Computed values

Crystal & Space group & System & Functional & Sommerfeld parameter γ [mJ/(mol K²)] & experiment \\
\hline
trigonal NbZr3Se5Te3 & P3m1, no. 156 & - & PBEsol+DMFT & 13.50 & - \\
trigonal CoPtCu4(10-10) surface & P-3m1, no. 164 & 6.7 Å thick film & PBEsol+DMFT & 50.256 & - \\
orthorhombic NbCo2 & Immm, no. 71 & - & PBEsol+DMFT & 22.686 & NbCo2 (MgCu2 type, Fd-3m): Sommerfeld coefficient 18.9 mJ/(mol K²) \\
tetragonal monostrontium ruthenate (SrRuO3) & I4/mcm, no. 140 & - & PBEsol+DMFT & 39.160 & SrRuO3 (Pnma): Sommerfeld coefficient 33 mJ/(mol K²) \\
BaVNiAs2 & I-4m2 & - & PBEsol+DMFT & 42.135 & - \\
tetragonal TiCo2Ga & I4/mmm, no. 139 & - & PBEsol+DMFT & 19.916 & - \\
monoclinic Ca2Fe3RuSi2P2 & C2, no. 5 & - & PBEsol+DMFT & 23.40 & - \\
hexagonal Mo2As3 & P-6m2, no. 187 & - & PBEsol+DMFT & 3.730 & - \\
Pt5Ni7 & C2/m & (001) surface, 5.5 Å film & PBEsol+DMFT & 310.8 & - \\
TaMo2 & Fd-3m & - & PBEsol+DMFT & 8.991 & - \\
orthorhombic ScRhSi & Pnma, no. 62 & - & PBEsol+DMFT & 2.637 & - \\
trigonal ZrNiCuAl & P-3m1, no. 164 & - & PBEsol+DMFT & 6.144 & - \\
hexagonal V2Fe3Si & P6_3/mmc, no. 194 & - & PBEsol+DMFT & 71.16 & - \\
monoclinic NaLi3Ru4O8 & C2/m, no. 12 & - & PBEsol+DMFT & 34.26 & - \\
rhombohedral Cr3S4 & R-3, no. 148 & - & PBEsol+DMFT & 15.393 & - \\
tetragonal Hf4Cr2IrRh & P4/mmm, no. 123 & - & PBEsol+DMFT & 19.408 & - \\
Ti8C2N & C2/m & (001) surface, 9.0 Å film & PBEsol+DMFT & 47.87 & - \\
orthorhombic MoRuCoAl & Pmmm, no. 47 & constrained to the TaRuCoAl lattice & PBEsol+DMFT & 37.212 & - \\
Mo3Cr & P4/mmm & - & PBEsol+DMFT & 5.952 & - \\
Cr3Si-type Nb3Si & - & - & PBEsol+DMFT & 13.532 & Sommerfeld coefficient 24 mJ/(mol K²) (A15) \\
CrPt5 & P4/mmm & (110) surface, 3.8 Å film & PBEsol+DMFT & 57.270 & - \\
V3Ga & P63/mmc & - & PBEsol+DMFT & 20.680 & V3Ga (A15, Pm-3n): Sommerfeld coefficient 96 mJ/(mol K²) \\
Mo3GaC2 & P63/mmc & on the lattice of Cr3GaC2 & PBEsol+DMFT & 8.370 & - \\
SrCoSi & P4/nmm & (100) surface, 3.9 Å film & PBEsol+DMFT & 4.950 & - \\
tetragonal CaRhCoP2 & I-4m2, no. 119 & [110]–[001] shear strain: +1.5% & PBEsol+DMFT & 11.365 & - \\
La2PdAl & P4/mmm & - & PBEsol+DMFT & 8.944 & - \\
TaCoSe5 & Cmcm & - & PBEsol+DMFT & 10.094 & - \\
ZrCoSi & Pnma & - & PBEsol+DMFT & 5.658 & - \\
tetragonal Ba2CuPd5O8 & P-4m2, no. 115 & - & PBEsol+DMFT & 12.29 & - \\
rhombohedral Sr2PtCo3 & R-3m, no. 166 & - & PBEsol+DMFT & 206.46 & - \\
tetragonal Co6PtPd & P4/mmm, no. 123 & +1.2% [110] uniaxial strain & PBEsol+DMFT & 144.08 & - \\
tetragonal LaTi2SnC & P4/mmm, no. 123 & - & PBEsol+DMFT & 20.125 & - \\